When Cl9PTe (space group Ima2, no. 46) is calculated with r2SCAN+D4, the cell volume V (Z = 8) is 2483 Å³ and the volume per atom is 28.22 Å³. We ran vdW-DF3-opt2 on Pt4Se4Te (space group P-3m1, no. 164) and found that its volume of the unit cell (Z = 1) is 182.2 Å³ and its volume per atom is 20.25 Å³. We ran Stillinger-Weber (force field) on zinc-blende CdTe (space group F-43m) and found that its conventional cell volume (8 atoms) is 271.8 Å³. When MnMo3V4 (space group Im-3m, no. 229) is calculated with PBEsol, the volume of the unit cell (Z = 2) is 214.6 Å³. When S2Sn (space group I-42d, no. 122) is calculated with r2SCAN, the unit cell volume is 345.6 Å³ and the number of formula units Z is 4. We ran HSE06 on BaNaO6SbSn (space group F-43m, no. 216) and found that its conventional cell volume (40 atoms) is 520.0 Å³ and its volume per atom is 13.00 Å³. We ran PBE on AlCo5Si2 (space group Pbam, no. 55) and found that its volume of the unit cell (Z = 2) is 173.8 Å³. When CrO4Sr (space group P21/c, no. 14) is calculated with r2SCANh, the volume of the unit cell (Z = 4) is 341.5 Å³ and the volume per atom is 14.23 Å³. We ran r2SCAN on Bi2Mg2O9Ti2 (space group Pbam, no. 55) and found that its cell volume is 417.6 Å³ and its number of atoms in the cell is 30. We ran PBE on AuNaS (space group P42/ncm, no. 138) and found that its unit cell volume is 287.8 Å³ and its number of formula units Z is 4. When As3In5P2 (space group I-4m2, no. 119) is calculated with r2SCAN, the conventional cell volume is 547.3 Å³ and the number of formula units Z is 2. We ran PBEsol on Al3NdNiPd (space group P63/mmc, no. 194) and found that its cell volume V is 202.8 Å³, its number of formula units Z is 2 and its volume per atom is 16.90 Å³. When Au2S (space group Cmcm, no. 63) is calculated with r2SCAN, the unit cell volume is 286.3 Å³ and the number of atoms in the cell is 12. When Ba2ErO6P (space group Fm-3m, no. 225) is calculated with PET-OMat-S (machine-learned potential), the unit-cell volume is 523.9 Å³, the number of formula units Z is 4 and the volume per atom is 13.10 Å³. When SrCaBi2O6 (space group R3) is calculated with SevenNet-l3i5+D3(BJ) (machine-learned potential), the cell volume V (hexagonal axes) is 461.9 Å³ and the number of formula units Z is 3. When MgNi4Sc5 (space group P4/mmm, no. 123) is calculated with r2SCAN+rVV10, the unit-cell volume is 170.4 Å³ and the number of formula units Z is 1. When zincblende OZn is calculated with PBEsol, the conventional cell volume is 94.73 Å³ and the number of formula units Z is 4. When Ba2H3NO6 (space group P-62m, no. 189) is calculated with PBE+D3(BJ), the cell volume V is 161.0 Å³, the number of atoms in the cell is 12 and the volume per atom is 13.42 Å³. We ran r2SCAN+rVV10 on Cs2KSn2Cl7 (space group I4/mmm) and found that its volume of the conventional unit cell (24 atoms) is 836.9 Å³. When NbSi6W2 (space group I4/mmm, no. 139) is calculated with r2SCAN, the cell volume (18 atoms) is 248.1 Å³ and the volume per atom is 13.79 Å³. When 3R-NbS2 is calculated with LDA, the cell volume V (hexagonal axes) is 161.8 Å³ and the number of formula units Z is 3. When PbSb2O6-type CaO6Sb2 (space group P-31m, no. 162) is calculated with r2SCAN+rVV10, the volume of the unit cell (9 atoms) is 119.1 Å³ and the volume per atom is 13.23 Å³. When GaNbO4 (space group Cmcm, no. 63) is calculated with r2SCAN+D3(BJ), the unit cell volume is 296.6 Å³ and the number of atoms in the cell is 24. We ran r2SCAN+rVV10 on Co3PdTe8 (space group C2/m, no. 12) and found that its cell volume V (Z = 2) is 555.6 Å³ and its volume per atom is 23.15 Å³.